At the r2SCAN+U level, As1 Cr1 O6 V1 (space group P4₂nm, No. 102) shows an E_hull of 0.0 meV atom⁻¹ and a density of 5.28 g/cc.

At the r2SCAN+rVV10 level, La2 Mn1 S6 Tl3 (space group C2/m, No. 12) shows an E_hull of 74 meV atom⁻¹, an E_coh of 4.47 eV per atom, a density of 6.03 g/cc and an energy of formation including the spin-orbit interaction of -1.311 eV per atom.

According to r2SCAN meta-GGA, O5 Pa1 Pb1 Rb1 (space group C2/c, No. 15) has an E_hull of 101 meV atom⁻¹, an E_coh of 5.38 eV per atom, a density of 6.57 g/cc and an energy of formation including the spin-orbit interaction of -2.348 eV per atom.

At the r2SCAN+rVV10 level, Cl5 Cs2 Cu1 Mg1 (space group Cmc2₁, No. 36) shows an E_hull of 73 meV atom⁻¹, an E_coh of 3.47 eV per atom and a density of 3.36 g/cc.